Computed values

We ran LDA on PF3 (Ama2) (at 1 GPa) and found that its lowest optical phonon frequency at Γ (imaginary shown as negative) is 57.47 cm^-1. When As$_{2}$Ga$_{2}$Sr (P2/m, monoclinic) is calculated with r2SCAN, the modulus of rigidity is 40.7 GPa, the E is 98.5 GPa, the ν is 0.21, the crystal density is 5.13 g/cc, the bulk modulus of elasticity is 56.6 GPa and the universal elastic anisotropy index is 0.64. Experimentally, As2Ga2Sr (P2/m) has a density of 5.175 g/cm³ (monoclinic, 200 K, X-ray density). We ran r²SCAN+rVV10 on Ga$_{2}$Mg$_{2}$S$_{3}$Te$_{2}$ (P$\bar{3}$m1, trigonal) and found that its formation energy relative to the convex hull is 22 meV per atom, its cohesion energy is 3.69 eV per atom, its crystal density is 4.16 g/cc and its formation energy per atom including spin-orbit coupling is -1.028 eV per atom. We ran G0W0@r²SCAN on inverse spinel In$_{2}$MgO$_{4}$ (Imma, orthorhombic) and found that its one-shot GW band gap is 3.56 eV. We ran r2SCAN on AgCu(SO4)2 (R-3) and found that its site-resolved magnetic moment (Ag) is 0.06 μ_B and its site-resolved magnetic moment (Cu) is 1.02 μ_B. When HfMnO$_{4}$ (P2/c, monoclinic) is calculated with r²SCAN+U, the net spin moment is 0.00 μB per atom. We ran r²SCAN + SOC on electrons in Ba2La3Si3O12F (P63/m) (remark: The electrons are so heavy that they may hop rather than move in bands, which the calculation assumes) and found that its thermopower at 600 K for a doping level of 1e+18 cm⁻³ is -908 uV/K, its thermopower at 600 K for a doping level of 1e+19 cm⁻³ is -709 uV/K, its thermopower at 600 K for a doping level of 1e+20 cm⁻³ is -511 uV/K and its thermopower at 600 K for a doping level of 1e+21 cm⁻³ is -314 uV/K. When AgCuInSc (F$\bar{4}$3m, cubic) is calculated with PBEsol, the formation energy from the elements is -0.33 eV per atom. When Ag$_{3}$Ga$_{2}$Sr$_{2}$ (Cmcm, orthorhombic) is calculated with r2SCAN, the 44 component of the elastic stiffness tensor in Voigt notation is 13.5 GPa, the 55 component of the elastic stiffness tensor in Voigt notation is 32.1 GPa and the 66 component of the elastic stiffness tensor in Voigt notation is 9.3 GPa. When Al$_{3}$Ga$_{2}$N$_{5}$ (Imm2, orthorhombic) (strained +2.25% in shear between [001] and [100]) is calculated with PBEsol (remark: doubtful), the harmonic average of the effective mass of holes over crystal directions is 0.603 m₀. We ran r2SCAN on MnNb$_{5}$Ru$_{6}$ (Immm, orthorhombic) and found that its niobium 4d density of states at the Fermi energy per eV per niobium atom is 0.69, its manganese 3d density of states at the Fermi energy per eV per manganese atom is 0.14 and its ruthenium 4d density of states at the Fermi energy per eV per ruthenium atom is 0.47. We ran r²SCAN+U on AlK$_{2}$MnO$_{4}$ (I$\bar{4}$, tetragonal) and found that its crystal density is 3.22 g/cc and its energy above the lowest-energy combination of other phases is 82 meV per atom. We ran diffusion Monte Carlo on cohesion (with LDA's fixed nodes, against r²SCAN) on Cl$_{3}$RbSr (R$\bar{3}$, rhombohedral) and found that its DMC correction to the cohesive energy is 0.02 eV per atom. When Ca$_{3}$Si$_{4}$Sr$_{5}$ (Pm, monoclinic) is calculated with r2SCAN (remark: without LO-TO splitting), the ω$_{max}$(Γ) is 247 cm^-1. When AgAu$_{2}$CuIn$_{2}$ (C2, monoclinic) is calculated with r2SCAN, the volume per atom is 18.5 Å³/atom. When Pb3CdSe4 (Amm2) (at 3 GPa) is calculated with GW (G0W0@HSE06), the median optical excitation energy is 3.365 eV.